Calculated properties

According to DFT-r2SCAN, As₂MoSe₂W (Amm2, No. 38) has a total spin moment per formula unit of 0.00 μB. According to r2SCAN+U, AsO₄V (P2₁/c, No. 14) (remark: the magnetic order is undecided) has a net moment of 2.00 μB/formula unit. At the r2SCAN+U level, MnO₆SrTc₂ (Pc, No. 7) shows a magnetic moment of 0.00 μB/formula unit. At the DFT-r2SCAN level, Cu3In2 (P-3m1) shows a net moment of 0.00 μB/formula unit.